Within LDA, tetragonal FeAu$_4$PdSb in P4/mmm, #123 (remark: not the ground state) is found to have a magnetic moment per formula unit of 0.00 μB.
Within r²SCAN, tetragonal LuSi$_2$ in I4/mmm, #139 (remark: the magnetic order is undecided) is found to have a total spin moment per formula unit of 0.2 μB.
orthorhombic Nb$_2$Pd in Fmmm, #69 was studied in r2SCAN+rVV10, where its magnetic moment equals 0.00 μB/formula unit.
monoclinic MgCdVO$_4$ in Cm, #8 was studied in PBEsol+SOC (remark: another spin order may be lower), where its total magnetic moment per formula unit equals 1.00 μB.
Within r2SCAN+rVV10, tetragonal MgGa$_2$SnAs$_4$ in I$\bar{4}$2m, #121 is found to have a magnetic moment of 0.00 μB/formula unit.
tetragonal Y$_2$MoO$_5$ in P4/m, #83 was studied in HSE, where its total spin moment equals 0.00 μB per formula unit.
Within r2SCAN+rVV10, cubic CdZn$_3$Te$_4$ in P$\bar{4}$3m, #215 is found to have a total magnetic moment per formula unit of 0.00 μB.
cubic LuIrZnGe in F$\bar{4}$3m, #216 was studied in r²SCAN, where its total magnetic moment equals 0.00 μB per formula unit.